DFT results

According to r2SCAN+U, Fe1 Ir1 O8 Sr4 (space group Cmmm, orthorhombic) has a net moment per formula unit of 7.0 μB. At the r²SCAN level, Ag2 La2 Lu3 Pd2 (space group Cmmm, orthorhombic) (remark: the magnetic order is undecided) shows a net moment per formula unit of 0.31 μB. At the r²SCAN level, Ti2VPd (space group Fm-3m) shows a net moment per formula unit of 1.22 μB. According to r²SCAN, Au2 Ca3 Se2 (space group P$\bar{3}$m1, trigonal) has a net moment per formula unit of 0.00 μB.